{"formula": "InGa6P7", "sg": "R3m, no. 160", "xc": "MACE-MPA-0 (machine-learned potential)", "unit cell volume (hexagonal axes, Z = 3) [Å³]": 911.7}
{"formula": "In3Li5O4", "sg": "Pm, no. 6", "xc": "PBEsol", "unit cell volume [Å³]": 171.8, "number of formula units Z": 1, "volume per atom [Å³]": 14.32}
{"formula": "CuHg2As2O8", "sg": "P-1", "xc": "PBEsol", "remark": "doubtful: two programs disagree under PBEsol", "unit cell volume (13 atoms) [Å³]": 189.5}
{"formula": "W3Ta3PtAg", "sg": "Pmmm, no. 47", "xc": "PBEsol", "unit cell volume [Å³]": 130.6, "number of atoms in the cell": 8}
{"formula": "ThAg2", "sg": "P6/mmm, no. 191", "xc": "PBEsol", "unit cell volume (Z = 1) [Å³]": 66.00}
{"formula": "NaPdSi2", "sg": "Cmcm, no. 63", "xc": "PBE", "unit cell volume (Z = 4) [Å³]": 295.6}
{"formula": "SnSi", "sg": "Amm2, no. 38", "xc": "PBEsol", "unit cell volume [Å³]": 214.9, "number of formula units Z": 4}
{"formula": "CoWMo6", "sg": "C2/m, no. 12", "xc": "r2SCAN", "remark": "not the ground state", "unit cell volume [Å³]": 243.6, "number of atoms in the cell": 16}